DFT results

Q: What does DFT-r2SCAN give for TmCu2Si2 (#139)?
A: The imaginary part of the interband dielectric function at 3 eV is 16 and the imaginary part of the interband dielectric function at 5 eV is 9.9.

Q: What does r2SCAN+rVV10 give for C18H18Cl2N2O2 (P-1)?
A: The principal EFG component Vzz at the O site is 14.5 ×10²¹ V/m², the EFG asymmetry parameter η at the O site is 0.64, the magnitude of e²qQ/h at the O site is 8.99 MHz, the max. NQR freq. (O) is 2.52 MHz, the principal EFG component Vzz at the N site is -8.10 ×10²¹ V/m² and the EFG asymmetry parameter η at the N site is 0.25.

Task: estimate the DFT-r2SCAN result for Sr2Pd4BiAs3 (P-4m2).
Answer: L* 76, CIELAB a* 5, b* coordinate in CIELAB colour space 32 and CIELAB chroma 32

Task: estimate the r2SCAN with HSE06 band edges result for a Nd_Sc center in scandium tellurate (#136).
Answer: emission FWHM at room temperature for hole capture in charge state -2 0.63 eV

Task: estimate the PBEsol+DMFT at 600 K, paramagnetic result for lithium cuprate (#71) (double counting: following, bands: pbesol, kelvin: 600).
Answer: maximum persistent local moment μ_loc (one Cartesian component, paramagnetic DMFT) 0.86 Bohr magnetons and largest unscreened (instantaneous) local moment along one axis within DMFT 0.95 Bohr magnetons

Task: estimate the r2SCAN+U shifted to the HSE06 gap result for TlU2O6 (Imma).
Answer: absorption threshold for vertical transitions at α = 1 μm⁻¹ 2.91 eV, calculated absorption onset relative to the band gap 0.03 eV, absorption threshold for vertical transitions at α = 10 μm⁻¹ 4.40 eV, 589 nm absorption coefficient due to k-conserving transitions 0.00 per μm and ideal solar cell efficiency for a 0.5 μm thick absorber with direct absorption only 1.9 %

Q: What does DFT-r2SCAN give for Ca2Pt2Al3 (C2/m)?
A: The unscreened free-carrier plasma energy ħω_p is 4.28 eV, the smallest principal Drude plasma energy ħω_p is 3.06 eV, the first (lowest) plasmon energy is 13.85 eV, the negative of the ratio of the real to the imaginary part of the permittivity at 633 nm is 0.31, the percentage of solar radiation absorbed by an opaque slab is 43 % and the visible light transmittance of a 10 nm film is 35 %.

Q: What does r2SCAN+D3(BJ) give for Zr2TiPtS8 (#10) (uniaxially strained by +3.6% along [010])?
A: The average volume per atom is 21.3 Å3/atom.

Q: What does r2SCAN+rVV10 give for C13H8BrClFNO (#2)?
A: The formation energy per atom is -0.14 eV/atom.

Task: estimate the r2SCAN + SOC result for holes in hafnium tungstate (#164).
Answer: Seebeck coefficient at room temperature and a carrier concentration of 1e+18 cm⁻³ 780 uV/K, Seebeck coefficient at room temperature and a carrier concentration of 1e+19 cm⁻³ 582 uV/K, Seebeck coefficient at room temperature and a carrier concentration of 1e+20 cm⁻³ 384 uV/K and Seebeck coefficient at room temperature and a carrier concentration of 1e+21 cm⁻³ 191 uV/K

Q: What does DFT-r2SCAN give for Ti4Mn4N (#53)?
A: The density ρ is 5.82 g cm⁻³, the cohesive energy is 4.59 eV/atom and the density of states at the Fermi energy is 0.70 per eV per atom.

When Ta2Al (P42/mnm) is measured, the formation enthalpy is -34.2 kJ/mol (298 K, Knudsen effusion mass spectrometry).
Task: estimate the RPBE result for σ-Ta2Al.
Answer: formation energy per atom -0.25 eV/atom

Task: estimate the r2SCAN+rVV10 result for melt-quenched amorphous Zn0.5Hf0.25Mg0.25Ox (remark: a learned potential made the glass).
Answer: density ρ 6.25 g cm⁻³

Task: estimate the r2SCAN+rVV10 result for the (211) face of PdAu7 (#225).
Answer: E_surf 1.48 J m⁻²

Q: What does r2SCAN+rVV10 with HSE06 band edges give for an In_Sn center in CaSn2F6 (#2) (site multiplicity 2, Wyckoff letter i, coordinates 0.49, 0.24, 0.13)?
A: The number of unpaired electrons per defect of charge +1 is 0.00, the number of unpaired electrons per defect of charge 0 is 1 and the number of unpaired electrons per defect of charge -1 is 0.00.

Q: What does r2SCAN + SOC give for CaGe(BO3)2 (#148)?
A: The valence-band spin splitting is 0.00 meV, the spin-splitting parameter α of the valence band is 0.00 eV Å, the conduction-band spin splitting is 0.00 meV and the spin-splitting coefficient α for conduction electrons is 0.00 eV Å.

Q: What does DFT-r2SCAN give for sodium tellurate (#60)?
A: The √⟨u²⟩ per Cartesian component for Na at 0 K is 0.066 Å, the √⟨u²⟩ per Cartesian component for Te at 0 K is 0.031 Å and the √⟨u²⟩ per Cartesian component for O at 0 K is 0.058 Å.

When Bi12GeO20 (I23) is measured, the bulk modulus is 63.3 GPa.
Q: What does optB86b-vdW give for Bi12GeO20 (I23)?
A: The bulk modulus B0 is 61 GPa.

Task: estimate the DFT-r2SCAN result for MgPd4Au (#65) (remark: metallic, and in good metals electrons carry most of the heat).
Answer: B/G 3.00, vl 4.38 km s⁻¹, shear-wave speed cs 2.11 km s⁻¹, Debye-averaged speed of sound 2.37 km s⁻¹, TD 283 K and theoretical minimum κL 0.77 W/m-K

Task: estimate the DFT-HSE06 result for the B_Si–N_O complex in sinoite (disilicon dinitride oxide) (remark: another spin is within 0.1 eV).
Answer: M_tot (q = +2) 0 Bohr magnetons

Q: What does r2SCAN+rVV10 give for TlAgPuCl5 (#15)?
A: The electron effective mass mn* (density of states) is 12 mₑ, the electron effective density of states (Nc) at room temperature is 9.9e+20 cm⁻³, the ΔE to next CB (same spin) is 0.00 eV, the energy of the opposite-spin conduction band minimum above the CBM is 1.52 eV, the m*_DOS,h is 27 mₑ and the hole effective density of states (Nv) at room temperature is 3.6e+21 cm⁻³.

Task: estimate the r2SCAN+rVV10 result for the (0001) face of 2H-tungsten ditelluride (Te termination above W).
Answer: E_surf 0.20 J m⁻²

Q: What does DFT-HSE06 give for the (110) face of Zr2Ru3PdSi3 (#38) (slab thickness = 7.1 Å)?
A: The DOS within ~0.2 eV of EF is 0.443 states/eV per atom.

Task: estimate the PET-MAD-S 1.6 (machine-learned potential) result for SrPd4O8 (#166) (+1.5% biaxial strain parallel to (0001)).
Answer: average volume per atom 14.9 Å3/atom